Calculated properties

MACE-MPA-0 (machine-learned potential) predicts that trigonal scandium aluminum nitride (ScAlN2) (P3m1, #156) has a unit cell volume of 49.73 Å³ and a number of atoms in the cell of 4.
r2SCAN predicts that monoclinic yttrium iridium germanide (Y3IrGe3) (C2/m, #12) has a unit-cell volume of 595.0 Å³, a number of formula units Z of 4 and a volume per atom of 21.25 Å³.
SevenNet-0 (machine-learned potential) gives Li2SnMoO6 (R-3) a volume of the unit cell (hexagonal axes, 30 atoms) of 329.0 Å³ and a volume per atom of 10.97 Å³.
HSE06 gives TiZnIn2 (P4/mmm) a cell volume of 74.53 Å³ and a number of formula units Z of 1.